Calculated properties

Calculations on tetragonal Li3SrNiBi5 (space group P4/nmm) with r2SCAN+rVV10 yield a volume of the conventional unit cell of 518.6 Å³ and a number of atoms in the cell of 20. Calculations on cubic HgZn2In (space group F-43m) with PET-OMat-S (machine-learned potential) yield a unit cell volume of 356.8 Å³, a number of formula units Z of 4 and a volume per atom of 22.30 Å³. With r²SCAN, we obtain for orthorhombic Co3Rh (space group Pmmn) a volume of the conventional unit cell (8 atoms) of 93.04 Å³ and a volume per atom of 11.63 Å³. Calculations on hexagonal BaSn2 (space group P6/mmm) with GGA-PBEsol yield a volume of the conventional unit cell of 102.7 Å³, a number of atoms in the cell of 3 and a volume per atom of 34.22 Å³. Calculations on trigonal Nb3TiSi2Sn2 (space group P3m1) with PET-OMAD-S (machine-learned potential) yield a cell volume of 148.7 Å³ and a number of atoms in the cell of 8. Calculations on La2NiSi (space group R3m) with GGA-PBEsol yield a volume of the unit cell (hexagonal axes) of 256.9 Å³ and a number of formula units Z of 3. Calculations on tetragonal TaCu3 (space group P4/mmm) with LDA yield a volume of the unit cell of 50.19 Å³, a number of formula units Z of 1 and a volume per atom of 12.55 Å³. Calculations on monoclinic CrMoO6 (space group P21/m) with rev-vdW-DF2 yield a cell volume of 197.2 Å³, a number of formula units Z of 2 and a volume per atom of 12.32 Å³.